First-principles data

NaPd3Ge2 (Imma, orthorhombic) by r2SCAN -> unscreened plasma energy of free electrons 2.90 eV, least unscreened plasma energy over polarisations 2.78 eV, lowest plasmon 15.39 eV, plasmonic quality −ε1/ε2 at 633 nm 0.01, sunlight absorbed by an opaque piece 48 %, daylight through a 10 nm film 29 %
SnSSe (P63mc, hexagonal), +3% (0001) biaxial strain, out-of-plane dimension fixed by r²SCAN+D3(BJ) -> mean distance to the nearest neighbour 2.662 Å, shortest distance from S to its first shell of neighbours 2.636 Å, longest distance from S to its first shell of neighbours 2.636 Å
B3P2Sb (P3m1, trigonal), biaxially strained by +0.5% in the (0001) plane by r2SCAN -> strain normal to the (0001) plane -0.111 %
ordered Hg0.25Zn0.75S0.25Se0.75 (P3m1, trigonal) by MACE-MPA-0 (machine-learned potential) (remark: without LO-TO splitting) -> highest zone-center phonon 292 cm⁻¹
Mg4TiN4 (P-1, triclinic), at T = 300 K by r2SCAN -> lattice thermal conductivity (a) 13 W/(m K), lattice thermal conductivity (b) 13 W/(m K), lattice thermal conductivity (c) 12 W/(m K)
Ge2V2O7 (C2/c, monoclinic) by r²SCAN+U -> shear modulus 44.3 GPa, Young's modulus 116 GPa, Poisson ratio 0.31, density 4.26 g/cm³, hydrostatic bulk modulus 84.0 GPa, universal anisotropy index 1.3
FrCl3 (Pnma) by r²SCAN+rVV10 -> electron density of states mass 13 m_e, effective density of conduction states at 300 K 1.2e+21 per cm³, distance to the next conduction band 0.00 eV, hole mass 2.5 m_e, hole density of states mass 3.4 m_e, effective density of valence states at 300 K 1.5e+20 per cm³
LaY2Co4Ga2 (C2/m, monoclinic) by PBEsol (remark: doubtful: the average over energy may be far from the value at the Fermi level itself, and can even change the other way) -> density of states within about 0.2 eV of the Fermi level 0.912 states/eV per atom
ordered Hf1.5Zr0.5Mo3Cr (R3m, rhombohedral) by r2SCAN (remark: without LO-TO splitting) -> highest zone-center phonon 335 cm⁻¹
Sc2CAs (P63/mmc, hexagonal) by r2SCAN -> density 4.508 g/cm³, mean distance to the nearest neighbour 2.440 Å, lattice constant a 3.385 Å, lattice constant c 13.13 Å, mean distance from the Sc site to its 3 nearest neighbours 2.308 Å
KBaYMoO6 (F-43m, cubic), temperature: 300 by derived from AMSET without the carriers' screening of phonons (r²SCAN's bands fitted to HSE06's, with spin-orbit coupling), and from the phonons' Boltzmann equation (r²SCAN) -> peak figure of merit with electrons at 900 K for the lattice scaled from 300 K 0.54
Co2Ga2Ge (P-3m1, trigonal), neutral germanium vacancy (V_Ge), Ge-rich limit by r2SCAN (remark: ends as Co on Ge's site beside a vacancy of Co) -> unrelaxed formation energy 2.20 eV